When Gd4Au5Sn3 (P-43m) is calculated with r2SCAN, the unit cell volume is 305.9 Å³ and the number of formula units Z is 1. When orthorhombic Zr2AuGa (Pmmm, No. 47) is calculated with PBEsol, the unit cell volume (4 atoms) is 74.26 Å³. When orthorhombic Ga3BP4 (Amm2, No. 38) is calculated with r2SCAN, the unit cell volume (16 atoms) is 287.4 Å³. We ran HSE06 on cubic Cs2NaAsF6 (Fm-3m, No. 225) and found that its unit cell volume is 716.7 Å³ and its number of formula units Z is 4. When monoclinic B5N2SbPAs (Cm, No. 8) is calculated with HISS, the unit cell volume is 206.8 Å³ and the number of atoms in the cell is 20. We ran r2SCAN on monoclinic HfCo6Be6 (C2/m, No. 12) and found that its unit cell volume is 263.1 Å³ and its number of atoms in the cell is 26. We ran PBE on orthorhombic CoPdB (Fdd2, No. 43) and found that its unit cell volume is 518.9 Å³ and its number of formula units Z is 16. We ran SevenNet-0 (machine-learned potential) on triclinic ZrHfTi2O8 (P-1, No. 2) and found that its unit cell volume is 142.0 Å³ and its number of formula units Z is 1. When SnGeSi6 (P-42m) is calculated with PBE, the unit cell volume (8 atoms) is 180.2 Å³ and the volume per atom is 22.52 Å³. When orthorhombic TiRhSi (Pnma, No. 62) is calculated with HSE06, the unit cell volume is 169.8 Å³, the number of formula units Z is 4 and the volume per atom is 14.15 Å³. We ran PBEsol on orthorhombic La2ZrO5 (Pnma, No. 62) and found that its unit cell volume is 489.6 Å³ and its number of atoms in the cell is 32. When monoclinic WMoO4Br4 (Pm, No. 6) is calculated with optB88-vdW, the unit cell volume is 252.0 Å³ and the number of formula units Z is 1. When LaRu2Sb2 (I4/mmm) is calculated with r2SCAN, the unit cell volume is 220.2 Å³ and the number of formula units Z is 2. We ran PBEsol+U on tetragonal LuIrSi3 (I4mm, No. 107) and found that its unit cell volume (Z = 2) is 164.8 Å³. We ran PBE0 on monoclinic Ba(C2H2O4)(C2O4)·2H2O (C2/c, No. 15) and found that its unit cell volume is 906.4 Å³, its number of atoms in the cell is 84 and its volume per atom is 10.79 Å³. When monoclinic Na7Co2O6 (C2/c, No. 15) is calculated with revPBE, the unit cell volume (Z = 4) is 923.4 Å³ and the volume per atom is 15.39 Å³.